Simulation summary

Task: estimate the DFT-r2SCAN result for Sr2Ag5Ga3 (P-4m2, no. 115).
Answer: elastic stiffness constant C11 85.1 GPa, elastic stiffness constant C12 36.9 GPa, elastic stiffness constant C13 53.6 GPa, elastic stiffness constant C33 95.6 GPa, elastic stiffness constant C44 22.7 GPa and elastic stiffness constant C66 22.4 GPa